Simulation summary

Within DFT (r2SCAN), AgAl2O(BO3)2 in C2 is found to have an energy above hull (E$_{hull}$) of 108 meV/atom, a cohesive energy (E$_{coh}$) of 5.92 eV per atom and a density ρ of 3.20 g/cm3.

Within r2SCAN+rVV10, AsPO$_{4}$ in Pnma is found to have an energy above hull (E$_{hull}$) of 0.0 meV/atom, a cohesive energy (E$_{coh}$) of 4.92 eV per atom and a density ρ of 3.79 g/cm3.

Na$_{4}$Ce$_{3}$PmS$_{8}$ in R$\bar{3}$m was studied in DFT (r2SCAN), where its energy above hull (E$_{hull}$) equals 0.0 meV/atom, its density ρ equals 3.84 g/cm3 and its net magnetisation (Pm-4f moments not included) equals 3 μB per formula unit.

Within r2SCAN+rVV10, Na$_{2}$CaNpTe$_{4}$ in P2/m is found to have an energy above hull (E$_{hull}$) of 17 meV/atom, a cohesive energy (E$_{coh}$) of 3.77 eV per atom, a density ρ of 5.43 g/cm3 and a formation energy E$_{f}$ calculated with spin–orbit coupling (SOC) of -1.340 eV per atom.

FeGeOSe in P2$_{1}$2$_{1}$2$_{1}$ was studied in DFT (r2SCAN), where its energy above hull (E$_{hull}$) equals 190 meV/atom, its cohesive energy (E$_{coh}$) equals 4.18 eV per atom and its density ρ equals 5.20 g/cm3.

Within r2SCAN+rVV10, PtPTe in Pbcn is found to have an energy above hull (E$_{hull}$) of 196 meV/atom, a cohesive energy (E$_{coh}$) of 4.47 eV per atom, a density ρ of 8.60 g/cm3 and a formation energy E$_{f}$ calculated with spin–orbit coupling (SOC) of -0.388 eV per atom.

Within DFT (r2SCAN), KPN2 in I-42d is found to have an energy above hull (E$_{hull}$) of 0.0 meV/atom, a cohesive energy (E$_{coh}$) of 4.16 eV per atom and a density ρ of 3.29 g/cm3.

Within DFT (r2SCAN), BaSrLaBiO6 in P222 is found to have an energy above hull (E$_{hull}$) of 25 meV/atom, a cohesive energy (E$_{coh}$) of 5.28 eV per atom, a density ρ of 6.68 g/cm3 and a formation energy E$_{f}$ calculated with spin–orbit coupling (SOC) of -2.526 eV per atom.

Within r2SCAN+U, CaLa$_{3}$Mn$_{4}$O$_{10}$ in Pc is found to have an energy above hull (E$_{hull}$) of 35 meV/atom and a density ρ of 5.53 g/cm3.

Within r2SCAN+rVV10, C$_{14}$H$_{10}$N$_{6}$ in P$\bar{1}$ is found to have an energy above hull (E$_{hull}$) of 279 meV/atom, a cohesive energy (E$_{coh}$) of 5.23 eV per atom and a density ρ of 1.49 g/cm3.

Within r2SCAN+rVV10, CaYCuTe$_{3}$ in P2$_{1}$/m is found to have an energy above hull (E$_{hull}$) of 18 meV/atom, a cohesive energy (E$_{coh}$) of 4.38 eV per atom, a density ρ of 5.49 g/cm3 and a formation energy E$_{f}$ calculated with spin–orbit coupling (SOC) of -1.333 eV per atom.

RbCu$_{3}$S$_{2}$ in C2/m was studied in DFT (r2SCAN), where its energy above hull (E$_{hull}$) equals 39 meV/atom, its cohesive energy (E$_{coh}$) equals 3.62 eV per atom and its density ρ equals 5.06 g/cm3.

Within DFT (r2SCAN), K$_{3}$(SeO$_{4}$)F in I4/mcm is found to have an energy above hull (E$_{hull}$) of 0.0 meV/atom, a cohesive energy (E$_{coh}$) of 3.78 eV per atom and a density ρ of 3.06 g/cm3.

Bi$_{2}$FeTiO$_{6}$ in P1 was studied in r2SCAN+U, where its energy above hull (E$_{hull}$) equals 39 meV/atom, its density ρ equals 7.93 g/cm3 and its formation energy E$_{f}$ calculated with spin–orbit coupling (SOC) equals -1.878 eV per atom.

K$_{2}$Pb(BO$_{3}$)$_{2}$ in R$\bar{3}$m was studied in DFT (r2SCAN), where its energy above hull (E$_{hull}$) equals 35 meV/atom, its cohesive energy (E$_{coh}$) equals 5.11 eV per atom, its density ρ equals 4.61 g/cm3 and its formation energy E$_{f}$ calculated with spin–orbit coupling (SOC) equals -2.003 eV per atom.

Within DFT (r2SCAN), silica in C2/m is found to have an energy above hull (E$_{hull}$) of 20 meV/atom, a cohesive energy (E$_{coh}$) of 6.45 eV per atom and a density ρ of 1.68 g/cm3. Measurements on SiO2 (hexagonal quartz-like) find a density of 2.65 g/cm³. Measurements on SiO2 (phase not stated) find a cohesive energy of 1864.9 kJ/mol (standard enthalpy of atomization).